Computed values

According to LDA, NaN3 in R-3m has a unit cell volume (hexagonal axes, 12 atoms) of 159.5 Å³ and a volume per atom of 13.29 Å³.

According to r2SCAN, BaPtGe3 in I4mm, No. 107 has a volume of the unit cell (10 atoms) of 216.9 Å³.

At the PET-OMat-S (machine-learned potential) level, Ga3AlAs3P in Pm, No. 6 shows a unit cell volume of 183.9 Å³, a number of formula units Z of 1 and a volume per atom of 22.99 Å³.

At the r2SCAN+rVV10 level, EuClF in P4/nmm shows a unit cell volume of 114.0 Å³, a number of atoms in the cell of 6 and a volume per atom of 19.00 Å³.